DFT results

At the r2SCAN meta-GGA level, AlHf5 in Cmmm shows a unit cell volume of 252.0 Å³ and a number of atoms in the cell of 12.